First-principles data

Crystal  Space group  Method  Result
Tb2FeGa8  P4/mmm  r2SCAN meta-GGA  avg. Bader vol. (Tb) 16.5 Å3; avg. Bader vol. (Fe) 13.6 Å3; avg. Bader vol. (Ga) 18.9 Å3
BaLu$_2$S$_4$  Pnma  r2SCAN meta-GGA  avg. Bader vol. (Ba) 25.4 Å3; avg. Bader vol. (Lu) 14.0 Å3; avg. Bader vol. (S) 29.7 Å3
Hf$_3$PdPt$_2$Zn$_2$Al  Amm2  r2SCAN meta-GGA  avg. Bader vol. (Hf) 13.6 Å3; avg. Bader vol. (Pd) 23.2 Å3; avg. Bader vol. (Pt) 26.0 Å3; avg. Bader vol. (Zn) 14.7 Å3; avg. Bader vol. (Al) 8.4 Å3
La$_2$RuAu  Amm2  r2SCAN meta-GGA  avg. Bader vol. (La) 23.1 Å3; avg. Bader vol. (Ru) 26.4 Å3; avg. Bader vol. (Au) 30.1 Å3